Crystal	Space group	Case	Method	Result
wolframite-type MgMoO4	No. 13	(001)-plane biaxial strain: -3.6%	PBEsol	strain energy E_s 23.07 meV/atom; avg. in-plane stress (+ = tension) -9.990 GPa
monoclinic (C6H8N4)Cl2	No. 12	-	r2SCAN+rVV10	stiffness matrix element C11 23.9 GPa; stiffness matrix element C12 17.5 GPa; stiffness matrix element C13 16.4 GPa; stiffness matrix element C22 27.0 GPa; stiffness matrix element C23 15.8 GPa; stiffness matrix element C33 16.6 GPa
monoclinic Sr3AgAl3	No. 12	-	r2SCAN	D(E_F) 0.70 per eV per atom
orthorhombic ZrNiSi	No. 74	-	r2SCAN	density of states within about 0.2 eV of the Fermi energy 0.864 states/eV per atom; isotropically averaged Drude plasma energy 2.975 eV; directionally averaged resistivity–mean free path product 15.94 10⁻¹⁶ Ω m²
tetragonal FeCo3	No. 123	-	MACE-MPA-0 (machine-learned potential)	ΔH_f 0.03 eV per atom
rhombohedral Cu4Al3	No. 148	-	r2SCAN	CIE 1976 lightness 85; CIELAB red-green coordinate a* 0.00; CIELAB b* -2; chroma C* 2
rhombohedral Au2BiTe	No. 166	-	r2SCAN+rVV10	stiffness matrix element C11 117 GPa; stiffness matrix element C12 69.2 GPa; stiffness matrix element C13 82.5 GPa; stiffness matrix element C33 99.7 GPa; stiffness matrix element C44 44.0 GPa; stiffness matrix element C14 28.3 GPa
cubic TiAl3	-	+1% equibiaxial strain in (001), other strain components zero	HSE03	density of states within about 0.2 eV of the Fermi energy 0.530 states/eV per atom; Fermi velocity averaged over the Fermi surface 5.541 10⁵ m/s; strain energy E_s 2.458 meV/atom; avg. in-plane stress (+ = tension) 2.549 GPa